When Ga3Rh2Sr (Cmcm) is calculated with r²SCAN, the colour CIELAB (L*) is 78, the colour CIELAB (a*) is 0.00, the colour CIELAB (b*) is 9 and the colour CIELAB (C*) is 9.
We ran r²SCAN on ScCuPbSe3 (Cmcm) and found that its field gradient Vzz (Sc) is 0.84 ×10²¹ V/m², its field gradient's asymmetry (Sc) is 0.81, its quadrupole coupling size (Sc) is 4.48 MHz and its highest NQR line (Sc) is 0.892 MHz.
When ZrHf2N (Cmmm) is calculated with optB86b-vdW, the theoretical band gap is 0.00 eV.
When U2Cs2O7 (C2/m) is calculated with r²SCAN, the elastic constant (C44) is 12.2 GPa, the elastic constant (C55) is 18.4 GPa, the elastic constant (C66) is 17.8 GPa, the elastic constant (C15) is 1.8 GPa, the elastic constant (C25) is -3.4 GPa and the elastic constant (C35) is 2.9 GPa.
When MnTl2RbBr6 (P1) is calculated with r²SCAN+U+rVV10 shifted to the HSE06 gap, the refractive index at 589 nm (at 10° from a) is 1.89, the refractive index at 589 nm (nearly perpendicular to the ac plane) is 1.97 and the refractive index at 589 nm (nearly perpendicular to the ab plane) is 2.25.
When Mn on Y's site in YVO4 (I41/amd) is calculated with r²SCAN with HSE06 band edges (remark: further charges may be stable), the transition level above valence band (+2/+1) is 0.68 eV, the transition level below conduction band (+2/+1) is 3.81 eV, the transition level above valence band (+1/0) is 1.29 eV, the transition level below conduction band (+1/0) is 3.20 eV, the transition level above valence band (0/-1) is 2.13 eV and the transition level below conduction band (0/-1) is 2.36 eV.
When chalcopyrite AlAgS2 is calculated with PBEsol, with HSE06's band energies, the weighted electron mobility, the mobility times the density-of-states mass to the power 3/2 is 36 cm²/(V s) and the electron mobility along c, where the crystal is tetragonal, trigonal or hexagonal is 320 cm²/(V s).
When glassy Si-Al-O-N (cation ratio Si:Al = 78:22, N/(N+O) = 0.68) is calculated with r²SCAN+rVV10 (remark: a learned potential made the glass), the mean Born charge (Al) is 2.79 e, the mean Born charge (N) is -2.32 e, the mean Born charge (O) is -1.98 e and the mean Born charge (Si) is 3.21 e.
When tetragonal Sn(100)/hexagonal HfB2(10-11) is calculated with r²SCAN+rVV10, the work of separation is 1.91 J/m², the shortest distance across is 2.30 Å and the contact potential is -0.322 eV.
We ran HSE on AuMgSrSi2 (I-4m2) and found that its volume is 20.5 Å³/atom.
We ran r²SCAN+rVV10 on SnOS (P-1) and found that its volume is 17.9 Å³/atom.
When CsH3 (Cmcm) is calculated with HSE, the theoretical least direct gap is 3.92 eV and the theoretical band gap with spin-orbit coupling is 3.89 eV.
We ran r²SCAN on NiFe3Zr2 (P6_3/mmc) and found that its permittivity at 633 nm (ε1) is -3.3 and its permittivity at 633 nm (ε2) is 29.
When ZnPt6Nb (Amm2) is calculated with r²SCAN, the formation energy is -0.61 eV/atom.
We ran LDA on InKO2 (P6_3/mmc) and found that its lowest optical phonon at the zone centre (negative if imaginary) is 56.74 cm⁻¹, its mean electronic relative permittivity is 3.940, its long-wavelength refractive index (mean over directions) is 1.985 and its birefringence (extraordinary less ordinary index) is -0.170.
We ran r²SCAN on Li6Ca2PbO6 (R-3) and found that its density is 4.26 g/cm³, its energy above competing phases is 78 meV/atom and its cohesive energy is 4.37 eV/atom.